Computed values

r²SCAN+SOC gives Ta2WAl (P4/mmm) a volume of the conventional unit cell of 67.06 Å³ and a number of formula units Z of 1.